At the r2SCAN+rVV10 level, Sr4PdCd3 (space group P4/mmm) shows a volume of 30.1 Å³ per atom.
According to r2SCAN+rVV10, Tl₃Ge₂Br₂Cl₅ (space group I4/mmm) has a volume of 29.2 Å³ per atom.